Calculated properties

Formula; Space group; Theory; Electronic density of states at the Fermi level N(E_F) [per eV per atom]
W2Ru5ZnB2; P4/mbm; r2SCAN; 0.33
Ge₆Ni₆Sc; P6/mmm, No. 191; r2SCAN; 0.30
BiCrS₂; P2₁/m, No. 11; r2SCAN+rVV10; 0.13
InSe₃Si₂Y₆; C2/m, No. 12; r2SCAN+rVV10; 0.34
SbZr₂; C2/m, No. 12; r2SCAN; 0.52
CaGe₂Zn₆; P4/mmm, No. 123; r2SCAN; 0.21
Ba8PdAu2In; P2/m; r2SCAN; 0.97
Hf₂MoNi; Fm3̄m, No. 225; r2SCAN; 0.48